DFT results

compound  space group  system  experiment  functional  remark  result
SrYF5  C2/c  -  -  r2SCAN  -  Fröhlich coupling constant α for electrons 7.02; Fröhlich α (holes) 12.0; effective longitudinal optical phonon frequency 39 meV
Rb2SSe2Ti  No. 2  -  -  r2SCAN+rVV10  -  heat of formation -1.50 eV per atom
GeIn2MgN4  No. 121  temperature: 600 K  -  r2SCAN  -  50% thermal conductivity accumulation frequency at 100 nm grain size 97 cm-1; 90% thermal conductivity accumulation frequency at 100 nm grain size 196 cm-1
P42/mnm ruthenium dioxide (100) on top of Fd-3m bismuth stannate (110)  -  -  -  r2SCAN+rVV10 with HSE06 band edges  this method failed a lab check: a barrier's change between two metals on one substrate  Schottky barrier to the valence band 2.14 eV
Ba6Mn5O16  No. 64  -  -  r2SCAN+U and HSE06  -  static dielectric constant κ 18.8
O9Ti3V2  No. 15  (100) surface, outermost layer O, subsurface Ti  -  r2SCAN+U  -  E_surf 1.08 J m⁻²
SrNi2Sb2  I4/mmm  no spin  -  r2SCAN+rVV10  -  V/N 20.9 A^3/atom
Ba2FeO6W  No. 166  -  Ba2FeO6W (double perovskite, Fm-3m): Néel temperature 20 K (polycrystal, neutron powder diffraction)  r2SCAN+U  -  critical temperature for antiferromagnetic order 17 K; mean-field ordering temperature 28 K; Curie-Weiss temperature θCW -26 K; magnon energy bandwidth 3.8 meV; maximum magnon propagation speed 2.5 km/s; velocity of the slowest spin waves 1.9 km/s